Task: estimate the r2SCAN result for MoW2 in I4/mmm.
Answer: CIELAB lightness 80, CIE a* 0.00, CIE b* 2 and CIELAB chroma 2

Task: estimate the r2SCAN result for Al3ZnZr12 in P4/mmm.
Answer: CIELAB lightness 80, CIE a* -1, CIE b* 0.00 and CIELAB chroma 1

Q: What does r2SCAN give for AuPt3Sn4Y2 in P-4m2?
A: The CIELAB lightness is 75, the CIE a* is 1, the CIE b* is 3 and the CIELAB chroma is 3.

Task: estimate the r2SCAN+rVV10 result for S3Sr2Yb in P-3m1.
Answer: CIELAB lightness 43, CIE a* 1, CIE b* -4 and CIELAB chroma 4

Task: estimate the r2SCAN result for Ag4RhZn5 in P4/mmm.
Answer: CIELAB lightness 87, CIE a* 3, CIE b* 13 and CIELAB chroma 13

Task: estimate the r2SCAN result for Au2PtSc in P4mm.
Answer: CIELAB lightness 76, CIE a* -5, CIE b* 0.00 and CIELAB chroma 5

Task: estimate the r2SCAN result for InPd2Y2 in Immm.
Answer: CIELAB lightness 76, CIE a* 2, CIE b* 13 and CIELAB chroma 14

Q: What does r2SCAN give for D03 LaMg3?
A: The CIELAB lightness is 85, the CIE a* is -5, the CIE b* is -1 and the CIELAB chroma is 5.

Task: estimate the r2SCAN result for AuMg3Pd2Sc3 in P-62m.
Answer: CIELAB lightness 82, CIE a* 3, CIE b* 8 and CIELAB chroma 9

Q: What does r2SCAN give for SrCaZnSi3 in Fmmm?
A: The CIELAB lightness is 62, the CIE a* is 2, the CIE b* is -16 and the CIELAB chroma is 16.

Q: What does r2SCAN give for Mg5PPd6 in Cmmm?
A: The CIELAB lightness is 78, the CIE a* is 2, the CIE b* is 8 and the CIELAB chroma is 9.

Task: estimate the r2SCAN result for Mg3Zn3Al8 in Immm.
Answer: CIELAB lightness 92, CIE a* -1, CIE b* -1 and CIELAB chroma 2

Q: What does r2SCAN give for Mg3Pd12Y in P4/mmm?
A: The CIELAB lightness is 78, the CIE a* is 1, the CIE b* is -4 and the CIELAB chroma is 4.

Task: estimate the r2SCAN result for Ru3Sc5 in P4/mmm.
Answer: CIELAB lightness 73, CIE a* 5, CIE b* 5 and CIELAB chroma 7

Q: What does r2SCAN give for Au2RhTa in I-4m2?
A: The CIELAB lightness is 78, the CIE a* is -3, the CIE b* is 2 and the CIELAB chroma is 3.

Task: estimate the r2SCAN result for Ca2Au5Al2 in P4/mmm.
Answer: CIELAB lightness 85, CIE a* 2, CIE b* 1 and CIELAB chroma 2

Q: What does r2SCAN give for AlCaY2 in Immm?
A: The CIELAB lightness is 76, the CIE a* is 3, the CIE b* is -5 and the CIELAB chroma is 6.

Q: What does r2SCAN give for Pt2Si3Ti3 in Cmcm?
A: The CIELAB lightness is 76, the CIE a* is 2, the CIE b* is 2 and the CIELAB chroma is 3.

Q: What does r2SCAN give for Zr3Co2CuAl3 in P-62m?
A: The CIELAB lightness is 81, the CIE a* is 0.00, the CIE b* is 3 and the CIELAB chroma is 3.

Task: estimate the r2SCAN result for CaAg7Zn5 in Imm2.
Answer: CIELAB lightness 92, CIE a* 0.00, CIE b* 3 and CIELAB chroma 3

Task: estimate the r2SCAN result for Co3NSn in Fd-3m.
Answer: CIELAB lightness 77, CIE a* 1, CIE b* 1 and CIELAB chroma 2

Task: estimate the r2SCAN result for AuMoTi2 in P4/mmm.
Answer: CIELAB lightness 81, CIE a* -2, CIE b* 4 and CIELAB chroma 4

Task: estimate the r2SCAN result for GaRh2Y2 in Immm.
Answer: CIELAB lightness 73, CIE a* 6, CIE b* 0.00 and CIELAB chroma 6

Q: What does r2SCAN give for Co3Ge in Fm-3m?
A: The CIELAB lightness is 83, the CIE a* is -8, the CIE b* is 19 and the CIELAB chroma is 21.